Compound, Space group, Theory, Result
tetragonal Ag₂CaGeSi, No. 107, DFT-r2SCAN, energy above the hull (EAH) 12 meV per atom; E_coh 3.58 eV per atom; D(EF) 0.26 per eV per atom; bare linear specific-heat coefficient γb 3.05 mJ/(mol K²); ρ_calc 6.01 g/cm^3
tetragonal Ga₈RhLa₂, No. 123, DFT-r2SCAN, energy above the hull (EAH) 125 meV per atom; E_coh 3.82 eV per atom; D(EF) 0.35 per eV per atom; bare linear specific-heat coefficient γb 9.0 mJ/(mol K²); ρ_calc 6.95 g/cm^3
SrAg2Sn2, I4/mmm, DFT-r2SCAN, energy above the hull (EAH) 95 meV per atom; E_coh 3.10 eV per atom; D(EF) 0.40 per eV per atom; bare linear specific-heat coefficient γb 4.70 mJ/(mol K²); ρ_calc 6.96 g/cm^3; formation energy E_f calculated with spin–orbit coupling (SOC) -0.285 eV per atom
cubic CuRhZrY, No. 216, DFT-r2SCAN, energy above the hull (EAH) 106 meV per atom; E_coh 5.24 eV per atom; D(EF) 0.73 per eV per atom; bare linear specific-heat coefficient γb 6.84 mJ/(mol K²); ρ_calc 7.63 g/cm^3